Computed values

Calculations on HgSb2O6 (P-31m, trigonal) with r2SCAN meta-GGA yield a volume of the unit cell of 119.6 Å³ and a number of atoms in the cell of 9. With r2SCAN meta-GGA, we obtain for Ag3SrGe (I4mm, tetragonal) a volume of the unit cell of 226.2 Å³ and a number of atoms in the cell of 10. Calculations on Mo2Hf2N (P3, trigonal) with r2SCAN meta-GGA yield a volume of the unit cell (Z = 6) of 467.1 Å³. Calculations on Pd2Nd5O12 (C2/m, monoclinic) with r2SCAN meta-GGA yield a volume of the unit cell (Z = 2) of 554.0 Å³ and a volume per atom of 14.58 Å³. Calculations on Ti2HfN2 (Immm, orthorhombic) with MACE-MPA-0 (machine-learned potential) yield a volume of the unit cell of 124.7 Å³ and a number of atoms in the cell of 10. Calculations on beta-U3O8 with r2SCAN+rVV10 yield a volume of the unit cell of 670.6 Å³ and a number of formula units Z of 4. Calculations on GaCaSb2 (Pmc21, orthorhombic) with r2SCAN meta-GGA yield a volume of the unit cell (72 atoms) of 2123 Å³. Calculations on Ni4FePt (Pmmm, orthorhombic) with MACE-MPA-0 (machine-learned potential) yield a volume of the unit cell (6 atoms) of 72.09 Å³ and a volume per atom of 12.02 Å³.